Within DFT (r2SCAN), Ag₂MgBa [No. 166] is found to have an electronic DOS at the Fermi energy of 0.52 per eV per atom.

Zr4Pd3Pt [Pm] was studied in DFT (r2SCAN), where its electronic DOS at the Fermi energy equals 0.71 per eV per atom.

BaSc2Bi2O [P4/mmm] was studied in r2SCAN+rVV10, where its electronic DOS at the Fermi energy equals 0.15 per eV per atom.

Zn₃Au₈Ag₂ [No. 65] was studied in DFT (r2SCAN), where its electronic DOS at the Fermi energy equals 0.26 per eV per atom.

Fe₄CuLa₃Sr₂O₁₅ [No. 166] was studied in r2SCAN+U, where its electronic DOS at the Fermi energy equals 0.087 per eV per atom.

AuGd₂ [No. 62] was studied in DFT (r2SCAN), where its electronic DOS at the Fermi energy equals 0.74 per eV per atom.

LaRh [Pnma] was studied in DFT (r2SCAN), where its electronic DOS at the Fermi energy equals 0.34 per eV per atom.

Within DFT (r2SCAN), Ru₃UB₂ [No. 191] is found to have an electronic DOS at the Fermi energy of 0.54 per eV per atom.

Within DFT (r2SCAN), NiYP [No. 194] is found to have an electronic DOS at the Fermi energy of 0.47 per eV per atom.

B2 ZnPd was studied in DFT (r2SCAN), where its electronic DOS at the Fermi energy equals 0.39 per eV per atom.

Within DFT (r2SCAN), Nb₁₆Li₁₅O₄₈ [No. 146] is found to have an electronic DOS at the Fermi energy of 0.21 per eV per atom.

AlW₃V₄ [No. 47] was studied in DFT (r2SCAN), where its electronic DOS at the Fermi energy equals 0.62 per eV per atom.

Zn₄Ba₂Ge₃Si [No. 115] was studied in DFT (r2SCAN), where its electronic DOS at the Fermi energy equals 0.27 per eV per atom.

Within DFT (r2SCAN), Al₃Ir₂NiTi₂Sc [No. 38] is found to have an electronic DOS at the Fermi energy of 0.60 per eV per atom.

Y₂C [No. 194] was studied in DFT (r2SCAN), where its electronic DOS at the Fermi energy equals 0.41 per eV per atom.

Within DFT (r2SCAN), Ga₄CuNi [No. 140] is found to have an electronic DOS at the Fermi energy of 0.43 per eV per atom.

Within DFT (r2SCAN), CrMo₇ [No. 166] is found to have an electronic DOS at the Fermi energy of 0.41 per eV per atom.

Within DFT (r2SCAN), Zn₅Au₄Ir [No. 123] is found to have an electronic DOS at the Fermi energy of 0.24 per eV per atom.

Within DFT (r2SCAN), Pb₂Zr₆O [No. 128] is found to have an electronic DOS at the Fermi energy of 0.56 per eV per atom.

La3GeTe2 [C2/c] was studied in r2SCAN+rVV10, where its electronic DOS at the Fermi energy equals 0.36 per eV per atom.

Within r2SCAN+rVV10, RhAg₆Br₁₂ [No. 148] is found to have an electronic DOS at the Fermi energy of 0.44 per eV per atom.

Within DFT (r2SCAN), Sc₅AuSe₄ [No. 87] is found to have an electronic DOS at the Fermi energy of 0.31 per eV per atom.

Within DFT (r2SCAN), V2RhPd3 [Pmm2] is found to have an electronic DOS at the Fermi energy of 0.75 per eV per atom.

Mg₂CaBaSi₂ [No. 164] was studied in DFT (r2SCAN), where its electronic DOS at the Fermi energy equals 0.10 per eV per atom.

LaY12In3 [P4/mmm] was studied in DFT (r2SCAN), where its electronic DOS at the Fermi energy equals 0.88 per eV per atom.

InMg₂Sc₃ [No. 123] was studied in DFT (r2SCAN), where its electronic DOS at the Fermi energy equals 0.82 per eV per atom.

SnInCu₂La [No. 129] was studied in DFT (r2SCAN), where its electronic DOS at the Fermi energy equals 0.40 per eV per atom.

Au₈Ag₂Si [No. 44] was studied in DFT (r2SCAN), where its electronic DOS at the Fermi energy equals 0.20 per eV per atom.

Sr6Au3Zn [P21/m] was studied in DFT (r2SCAN), where its electronic DOS at the Fermi energy equals 0.66 per eV per atom.

Mo₁₁W [No. 71] was studied in DFT (r2SCAN), where its electronic DOS at the Fermi energy equals 0.53 per eV per atom.

HfVMo [Imma] was studied in DFT (r2SCAN), where its electronic DOS at the Fermi energy equals 1.11 per eV per atom.

Within DFT (r2SCAN), Rh₂NpSi₂ [No. 139] is found to have an electronic DOS at the Fermi energy of 0.54 per eV per atom.